{"compound": "MgZnO2", "space_group": "Pna21", "method": "DFT-r2SCAN", "lattice dilation term of the bandgap temperature coefficient at 300 K [meV/K]": -0.09, "lattice expansion contribution to the zero-point renormalization of the band gap [meV]": -36, "lattice-expansion term of the band-gap renormalisation at 300 K [meV]": -48}
{"compound": "orthorhombic-I HfO2", "space_group": "#61", "method": "DFT-r2SCAN", "constant-volume temperature coefficient of the bandgap at 300 K [meV/K]": -0.65, "band gap ZPR at fixed lattice parameters [meV]": -491, "fixed-lattice el-ph ΔEg(300 K) including ZPR [meV]": -595}
{"compound": "ordered MoSe0.5S1.5", "space_group": "#156", "method": "DFT-r2SCAN", "constant-volume temperature coefficient of the bandgap at 300 K [meV/K]": -0.16, "band gap ZPR at fixed lattice parameters [meV]": -34, "fixed-lattice el-ph ΔEg(300 K) including ZPR [meV]": -65}
{"compound": "chalcopyrite CuAlS2", "method": "DFT-r2SCAN", "temperature derivative of the energy gap at 300 K [meV/K]": -0.45, "zero-point renormalisation (ZPR) of Eg [meV]": -122, "vibrational correction to the energy gap at 300 K including zero-point motion [meV]": -202, "change in band gap from 0 to 300 K [meV]": -80, "mean ε∞": 6.00}
{"compound": "Ag2GaAlSe4", "space_group": "#82", "method": "DFT-r2SCAN", "temperature derivative of the energy gap at 300 K [meV/K]": -0.21, "zero-point renormalisation (ZPR) of Eg [meV]": -68, "vibrational correction to the energy gap at 300 K including zero-point motion [meV]": -98, "change in band gap from 0 to 300 K [meV]": -30, "mean ε∞": 6.80}
{"compound": "MgSnSb2", "space_group": "#122", "method": "DFT-r2SCAN", "constant-volume temperature coefficient of the bandgap at 300 K [meV/K]": -0.36, "band gap ZPR at fixed lattice parameters [meV]": -27, "fixed-lattice el-ph ΔEg(300 K) including ZPR [meV]": -115}
{"compound": "ordered Cd0.75Zn0.25Te", "space_group": "#121", "method": "DFT-r2SCAN", "temperature derivative of the energy gap at 300 K [meV/K]": -0.36, "zero-point renormalisation (ZPR) of Eg [meV]": -46, "vibrational correction to the energy gap at 300 K including zero-point motion [meV]": -129, "change in band gap from 0 to 300 K [meV]": -83, "mean ε∞": 7.60}
{"compound": "ordered Ga0.5Al0.5N", "space_group": "#26", "method": "DFT-r2SCAN", "lattice dilation term of the bandgap temperature coefficient at 300 K [meV/K]": -0.09, "lattice expansion contribution to the zero-point renormalization of the band gap [meV]": -62, "lattice-expansion term of the band-gap renormalisation at 300 K [meV]": -71}
{"compound": "wurtzite ZnO", "space_group": "#186", "method": "DFT-r2SCAN", "constant-volume temperature coefficient of the bandgap at 300 K [meV/K]": -0.38, "band gap ZPR at fixed lattice parameters [meV]": -217, "fixed-lattice el-ph ΔEg(300 K) including ZPR [meV]": -287}
{"compound": "Ba2ZnSbP", "space_group": "#11", "method": "DFT-r2SCAN", "constant-volume temperature coefficient of the bandgap at 300 K [meV/K]": -0.20, "band gap ZPR at fixed lattice parameters [meV]": -53, "fixed-lattice el-ph ΔEg(300 K) including ZPR [meV]": -97}